Compound  Space group  Functional  Remark  Result
Gd2CoAl3  P63/mmc, #194  DFT (r2SCAN)  -  unit cell volume (Z = 2) 230.0 Å³
hexagonal CdTe  -  DFT-PBEsol  -  unit cell volume 136.9 Å³; number of atoms in the cell 4
Sn  P63/mmc, #194  GFN1-xTB (tight binding)  -  unit cell volume 275.8 Å³; number of atoms in the cell 8; volume per atom 34.47 Å³
MgCoSnO4  Pnma, #62  PBE+U  -  unit cell volume 340.2 Å³; number of atoms in the cell 28
RuIr  R-3m, #166  DFT (LDA)  -  unit cell volume (hexagonal axes) 81.22 Å³; number of formula units Z 3
MgCd2Zn2O5  I-4m2, #119  DFT (LDA)  -  unit cell volume 258.8 Å³; number of formula units Z 2
YPtAs  P63/mmc  r2SCAN+rVV10  -  unit cell volume (12 atoms) 239.3 Å³
LiNiBr4  I-4, #82  hybrid DFT (HSE06)  not the ground state  unit cell volume (12 atoms) 400.2 Å³
Sn3Si3C4Ge2  P3m1, #156  rev-vdW-DF2  -  unit cell volume 201.9 Å³; number of formula units Z 1
MnPbCl6  R3, #146  rev-vdW-DF2  -  unit cell volume (hexagonal axes, Z = 3) 613.0 Å³
WNi2  Immm, #71  DFT-PBEsol  -  unit cell volume (6 atoms) 72.05 Å³
chalcopyrite CdSnAs2  I-42d, #122  DFT (r2SCAN)  -  unit cell volume (Z = 4) 453.9 Å³
PtPd2Ge4  R-3m, #166  PET-MAD-S 1.6 (machine-learned potential)  -  unit cell volume (hexagonal axes) 368.0 Å³; number of formula units Z 3
Heusler Ni2CuSn  -  r2SCAN+rVV10  -  unit cell volume (16 atoms) 204.7 Å³; volume per atom 12.79 Å³
FeCoRuP  P4/nmm, #129  DFT (r2SCAN)  -  unit cell volume (8 atoms) 95.12 Å³
Sc2SeS  R-3m  MS2  -  unit cell volume (hexagonal axes, 12 atoms) 226.8 Å³
Ba2Y(CO3)2F3  Pbcn, #60  DFT (r2SCAN)  -  unit cell volume 777.8 Å³; number of atoms in the cell 56
CaLaRu2Sn2  P4mm  r2SCAN+rVV10+SOC  -  unit cell volume 144.9 Å³; number of formula units Z 1
Ag2PtSn  F-43m, #216  DFT-PBEsol  -  unit cell volume 276.1 Å³; number of formula units Z 4; volume per atom 17.25 Å³
ReRu2  P63/mmc, #194  DFT (LDA)  -  unit cell volume (Z = 2) 80.55 Å³
SrPbN2  I-42d, #122  DFT-PBEsol  -  unit cell volume 288.7 Å³; number of formula units Z 4
monoclinic WO3  P21/c, #14  DFT-PBE  -  unit cell volume (32 atoms) 439.8 Å³
Ag2Ni(BO3)2  C2/m, #12  r2SCAN+U  -  unit cell volume 234.5 Å³; number of formula units Z 2
cubic CsPbBr3  -  DFT-PBE  -  unit cell volume 216.7 Å³; number of atoms in the cell 5